perovskite CsCaCl3
functional: HSE06+D3
volume of the conventional unit cell (5 atoms): 153.4 Å³

tetragonal W2Si (I4/mcm, tetragonal)
functional: r2SCAN
conventional cell volume: 172.9 Å³
number of formula units Z: 4
volume per atom: 14.41 Å³

Pd5B (P21/c)
functional: r2SCAN
unit cell volume: 331.9 Å³
number of formula units Z: 4

rhombohedral Ag (R-3m, rhombohedral)
functional: SCC-DFTB (tight binding)
conventional cell volume (hexagonal axes): 173.6 Å³
number of atoms in the cell: 9

Ta2CSeS (Cm)
functional: rVV10
unit cell volume (Z = 2): 170.7 Å³

zinc-blende GaP (F-43m)
functional: GFN1-xTB (tight binding)
unit-cell volume (8 atoms): 180.4 Å³

rhombohedral V6Mo (R-3, rhombohedral)
functional: PBEsol
unit-cell volume (hexagonal axes): 278.7 Å³
number of atoms in the cell: 21

monoclinic InSn (C2/m, monoclinic)
functional: SevenNet-l3i5 (machine-learned potential)
volume of the conventional unit cell (Z = 2): 110.4 Å³

Ni9In6Ga2Sn (P6/mmm)
functional: r2SCAN
unit cell volume (Z = 1): 294.8 Å³

tetragonal Ca4InSnGe4 (P4/m, tetragonal)
functional: r2SCAN
volume of the conventional unit cell: 242.3 Å³
number of atoms in the cell: 10
volume per atom: 24.23 Å³

hexagonal LaPdAs (P63/mmc, hexagonal)
functional: r2SCAN
unit-cell volume: 134.6 Å³
number of formula units Z: 2
volume per atom: 22.44 Å³

L12 ScIr3
functional: PBEsol
conventional cell volume: 59.08 Å³
number of formula units Z: 1

ilmenite-type ZnSiO3
functional: PBEsol+U
unit-cell volume (hexagonal axes, Z = 6): 262.8 Å³

Zn5S3Te2 (I-4m2)
functional: Stillinger-Weber (force field)
conventional cell volume: 465.4 Å³
number of formula units Z: 2
volume per atom: 23.27 Å³

orthorhombic V3Mn5 (Cmmm, orthorhombic)
functional: r2SCAN
unit-cell volume (Z = 2): 221.6 Å³

Na2C2O4 (P21/c)
functional: HSE06
volume of the unit cell (16 atoms): 192.5 Å³

tetragonal Ta2Nb3Re5 (P4/mmm, tetragonal)
functional: r2SCAN
unit cell volume: 162.1 Å³
number of formula units Z: 1

tetragonal RbNaPbTe2 (I-4m2, tetragonal)
functional: HSEsol
conventional cell volume (10 atoms): 388.2 Å³

monoclinic Pt6SiGe3 (C2/m, monoclinic)
functional: r2SCAN
volume of the unit cell: 317.0 Å³
number of formula units Z: 2

rhombohedral BaLaFe2O6 (R-3, rhombohedral)
functional: r2SCAN
cell volume (hexagonal axes, 60 atoms): 726.6 Å³

hexagonal La6IrTe2 (P-62m, hexagonal)
functional: r2SCAN+rVV10
unit-cell volume: 273.8 Å³
number of formula units Z: 1

Ba2V3O9 (P21)
functional: PBEsol
volume of the unit cell: 410.0 Å³
number of formula units Z: 2

monoclinic Tl2Sm2NpS6 (C2/m, monoclinic)
functional: r2SCAN+rVV10
volume of the conventional unit cell (Z = 2): 632.3 Å³

rhombohedral CoGe7 (R-3m, rhombohedral)
functional: r2SCAN
volume of the unit cell (hexagonal axes, 48 atoms): 935.5 Å³
volume per atom: 19.49 Å³

Mn4Pd4Ge (I4/mmm)
functional: PBEsol
remark: not the ground state
unit cell volume (18 atoms): 253.3 Å³
volume per atom: 14.07 Å³

triclinic CsSnTeS2 (P1, triclinic)
functional: HSE06
conventional cell volume (Z = 2): 378.5 Å³

NbO2Br (Pbcm)
functional: r2SCAN+D4
unit-cell volume: 281.1 Å³
number of atoms in the cell: 16

triclinic Bi2B6O9S3 (P-1, triclinic)
functional: r2SCAN+rVV10
unit-cell volume (Z = 4): 1111 Å³

tetragonal CdZnO2 (P-4m2, tetragonal)
functional: r2SCAN
unit-cell volume: 55.44 Å³
number of formula units Z: 1
volume per atom: 13.86 Å³

rhombohedral SrEr2Te4 (R-3m, rhombohedral)
functional: r2SCAN+rVV10
unit cell volume (hexagonal axes, 21 atoms): 723.5 Å³

orthorhombic Sn2Cd3Se2Te3 (Imm2, orthorhombic)
functional: PET-OMAD-S (machine-learned potential)
cell volume (Z = 2): 529.5 Å³

cubic In3BP4 (P-43m, cubic)
functional: GFN1-xTB (tight binding)
volume of the unit cell: 178.9 Å³
number of formula units Z: 1